DFT (r2SCAN) run on non-crystalline W–Ta–B (55 at.% W, 5 at.% Ta and 40 at.% B) (remark: a learned potential made the glass; this method failed its lab check) finished: total thermal conductivity at 300 K = 4.78 W/(m K), electronic thermal conductivity at 300 K = 4.27 W/(m K), vibrational thermal conductivity at 300 K = 0.52 W/(m K)
DFT (r2SCAN) run on non-crystalline W–B (79 at.% W and 21 at.% B) (remark: a learned potential made the glass; this method failed its lab check) finished: total thermal conductivity at 300 K = 5.22 W/(m K), electronic thermal conductivity at 300 K = 4.64 W/(m K), vibrational thermal conductivity at 300 K = 0.58 W/(m K)
DFT (r2SCAN) run on non-crystalline Mo–Ta–Ni (59 at.% Mo, 29 at.% Ta and 12 at.% Ni) (remark: a learned potential made the glass; some cells are partly ordered; this method failed its lab check) finished: total thermal conductivity at 300 K = 6.81 W/(m K), electronic thermal conductivity at 300 K = 6.18 W/(m K), vibrational thermal conductivity at 300 K = 0.62 W/(m K)